First-principles data

Q: What does r²SCAN give for KMgAlF6 (space group Imma)?
A: The unit cell volume (Z = 4) is 488.5 Å³.

Q: What does GGA-PBEsol give for Hf2Sn (space group I4/mcm)?
A: The unit-cell volume is 259.0 Å³ and the number of formula units Z is 4.

Task: estimate the LDA result for Sr4S3Se (space group Pm-3m).
Answer: conventional cell volume 212.9 Å³, number of formula units Z 1 and volume per atom 26.61 Å³

Q: What does HSE06+D3(BJ) give for 1T-niobium disulfide?
A: The conventional cell volume is 53.12 Å³, the number of atoms in the cell is 3 and the volume per atom is 17.71 Å³.

Q: What does r²SCAN give for NaMoRe2O6 (space group P-1)?
A: The cell volume is 508.4 Å³, the number of atoms in the cell is 40 and the volume per atom is 12.71 Å³.

Q: What does HSE06 give for magnesium silicon phosphide (space group Pna2_1)?
A: The conventional cell volume (Z = 4) is 334.7 Å³ and the volume per atom is 20.92 Å³.

Task: estimate the r²SCAN+U result for Sr3LaFe2O8 (space group Amm2).
Answer: unit-cell volume (28 atoms) 374.9 Å³

Q: What does r²SCAN+U give for Li2CrO2F (space group P6_3/mmc)?
A: The cell volume (12 atoms) is 103.2 Å³.

Task: estimate the r²SCAN+rVV10 result for AgCd2InS4 (space group I-42m).
Answer: volume of the conventional unit cell 394.2 Å³ and number of atoms in the cell 16

Task: estimate the LAK result for MnTe2 (space group Pa-3) (remark: doubtful).
Answer: unit cell volume 367.6 Å³, number of atoms in the cell 12 and volume per atom 30.63 Å³

Q: What does r²SCAN+U give for Rb3TiF6 (space group I4/mmm)?
A: The unit cell volume (Z = 2) is 386.2 Å³.

Task: estimate the r²SCAN result for Sc2AuAg (space group P4/mmm).
Answer: unit cell volume (4 atoms) 78.49 Å³ and volume per atom 19.62 Å³

Task: estimate the LDA result for Cd2Bi (space group P6/mmm).
Answer: cell volume 74.45 Å³ and number of formula units Z 1

Q: What does PET-OMat-S+D3(BJ) (machine-learned potential) give for Hg5STe4 (space group Imm2)?
A: The cell volume is 661.9 Å³, the number of formula units Z is 2 and the volume per atom is 33.09 Å³.

Q: What does revPBE give for ordered Ga0.5In0.5N (space group R-3m)?
A: The unit cell volume (hexagonal axes, 12 atoms) is 138.2 Å³ and the volume per atom is 11.52 Å³.

Q: What does GGA-PBEsol give for NaLiO4 (space group P2/m)?
A: The unit cell volume is 64.66 Å³ and the number of formula units Z is 1.